Compound & Symmetry & Case & Theory & Remark & Result \\
\hline
La₂ZnTi₂O₈ & P4̄m2 & free holes & HSE06 with spin–orbit coupling & - & thermopower at 300 K for a doping level of 1e+18 cm⁻³ 678 μV K⁻¹; thermopower at 300 K for a doping level of 1e+19 cm⁻³ 480 μV K⁻¹; thermopower at 300 K for a doping level of 1e+20 cm⁻³ 284 μV K⁻¹; thermopower at 300 K for a doping level of 1e+21 cm⁻³ 123 μV K⁻¹ \\
BaVSe₂S & Amm2 & - & r²SCAN & - & mass per unit volume 5.12 g/cm³ \\
Sr₂NiRhO₆ & I4/m & - & r2SCAN+U & - & average Bader volume of Sr 15.5 Å3; average Bader volume of Ni 8.1 Å3; average Bader volume of Rh 9.4 Å3; average Bader volume of O 11.9 Å3 \\
Ca₂YSc & P4mm & - & r²SCAN & - & shortest Y–Sc bond length 3.30 Å; shortest Ca–Sc bond length 3.55 Å; closest Ca–Ca contact distance 3.78 Å \\
mangangordonite (MnAl₂(PO₄)₂(OH)₂·8H₂O) & - & - & r2SCAN+U & - & local magnetic moment on Mn 4.29 μ_B \\
melt-quenched amorphous Sn₀.₇₉Al₀.₀₇In₀.₀₇Zn₀.₀₇O₁.₈₆ & - & - & r2SCAN+rVV10 & a learned potential made the glass & clamped-ion relative permittivity 4.22; static dielectric constant 15.1 \\
Cr₃Co₂N & P4₁32 & - & r²SCAN & - & shortest Cr–N bond length 1.99 Å; closest Co–Co contact distance 2.35 Å \\
YFe₂Al₁₀ & Cmcm & - & r²SCAN & - & C44 79.3 GPa; C55 76.5 GPa; C66 58.4 GPa \\
Ti₃AlC & Pm3̄m & - & GAM & - & frequency of the lowest Γ-point optical mode (negative values denote imaginary frequencies) 153.4 cm⁻¹ \\
InWO₄ & Cmmm & - & r2SCAN+U & the magnetic order is undecided & magnetization M 0.17 Bohr magnetons per atom \\
K2Ge(IO3)6 & R-3 & interstitial O & r2SCAN with HSE06 band edges & - & zero-phonon transition energy for electron capture by the q = -1 defect 2.14 eV; reorganisation energy λ for electron capture by a centre of charge -1 1.69 eV; average phonon energy for electron capture in charge state -1 53 meV; classical barrier height E_b for radiationless electron capture at defect charge -1 0.03 eV \\
YTe₂ & P4/nmm & free carriers (electrons) & r2SCAN with spin–orbit coupling & The undoped crystal's own electrons and holes change the coefficient by 10 μV/K or more up to 10²¹ per cm³ at 300 K, up to 10²¹ at 600 K and up to 10²¹ at 900 K, and the second set's often at heavier doping and lower temperature too. Those values, of which some even have their sign reversed, hang on the overlap, and on giving electrons and holes the same relaxation time. r2SCAN can close a real gap & thermopower at 300 K for a doping level of 1e+18 cm⁻³ 1 μV K⁻¹; thermopower at 300 K for a doping level of 1e+19 cm⁻³ 1 μV K⁻¹; thermopower at 300 K for a doping level of 1e+20 cm⁻³ 1 μV K⁻¹; thermopower at 300 K for a doping level of 1e+21 cm⁻³ 1 μV K⁻¹ \\
In₃GaBi₄ & P4̄3m & - & r2SCAN+rVV10 & metallic, and in good metals electrons carry most of the heat & Pugh's ratio B/G 2.94; speed of longitudinal sound waves 2.06 km/s; transverse sound velocity 0.99 km/s; average elastic wave velocity v_m 1.12 km/s; Debye temperature (Θ_D) 104 K; minimal lattice thermal conductivity (k_min) 0.22 W/(m·K) \\
Ba4SrO5 & I4/mmm & - & HSE & - & calculated electronic band gap 3.39 eV \\
Ba5Ga5Pb & P-6m2 & - & r²SCAN & - & ε″ (interband, 0.5 eV) 11; ε″ (interband, 0.75 eV) 17; ε″ (interband, 1 eV) 23; ε″ (interband, 1.25 eV) 28; ε″ (interband, 1.5 eV) 22; ε″ (interband, 2 eV) 21 \\
Sc₅Ag & P4/mmm & - & r²SCAN & - & volume magnetization μ_0M 0.096 T; spin polarization P at the Fermi energy -8 % \\